With r2SCAN+rVV10 shifted to the HSE06 gap, we obtain for Cd2AgTlCl8 (P2/m) a long-wavelength refractive index of 2.00, a high-frequency dielectric constant of 3.99, a refractive index at a wavelength of 589 nm of 2.13, a long-wavelength birefringence of 0.071, a Δn(589 nm) of 0.055 and a direct absorption edge (α = 1 μm⁻¹) of 2.20 eV.
With r2SCAN shifted to the HSE06 gap, we obtain for CuMgK2H5 (Cmc2_1) a long-wavelength refractive index of 1.84, a high-frequency dielectric constant of 3.40, a refractive index at a wavelength of 589 nm of 1.92, a long-wavelength birefringence of 0.149, a Δn(589 nm) of 0.199 and a V-number of 14.
Calculations on PaFePb2O8 (Cmmm) with r2SCAN shifted to the HSE06 gap yield a long-wavelength refractive index of 2.30, a high-frequency dielectric constant of 5.27, a refractive index at a wavelength of 589 nm of 2.44, a long-wavelength birefringence of 0.147, a Δn(589 nm) of 0.207 and a direct absorption edge (α = 1 μm⁻¹) of 2.67 eV.
Calculations on Ba3AsOCl (P2_1/m) with r2SCAN+rVV10 shifted to the HSE06 gap yield a long-wavelength refractive index of 2.28, a high-frequency dielectric constant of 5.20, a refractive index at a wavelength of 589 nm of 2.63, a long-wavelength birefringence of 0.113, a Δn(589 nm) of 0.493 and a direct absorption edge (α = 1 μm⁻¹) of 2.13 eV.
Calculations on C26H36Br2N4O6 (P-1) with r2SCAN+rVV10 shifted to the HSE06 gap yield a long-wavelength refractive index of 1.71, a high-frequency dielectric constant of 2.94, a refractive index at a wavelength of 589 nm of 1.75, a long-wavelength birefringence of 0.329, a Δn(589 nm) of 0.377 and a V-number of 26.
With r2SCAN+rVV10 shifted to the HSE06 gap, we obtain for MnAc2BaS5 (I4/mcm) a long-wavelength refractive index of 2.42, a high-frequency dielectric constant of 5.85, a refractive index at a wavelength of 589 nm of 2.56, a long-wavelength birefringence of 0.020, a Δn(589 nm) of 0.037 and a V-number of 12.
With r2SCAN shifted to the HSE06 gap, we obtain for Sr3P6O6N8 (P-3) a long-wavelength refractive index of 1.85, a high-frequency dielectric constant of 3.43, a refractive index at a wavelength of 589 nm of 1.88, a long-wavelength birefringence of 0.007, a Δn(589 nm) of 0.010 and a V-number of 56.
With r2SCAN shifted to the HSE06 gap, we obtain for TaO5As (Pnma) a long-wavelength refractive index of 1.81, a high-frequency dielectric constant of 3.28, a refractive index at a wavelength of 589 nm of 1.85, a long-wavelength birefringence of 0.067, a Δn(589 nm) of 0.078 and a V-number of 31.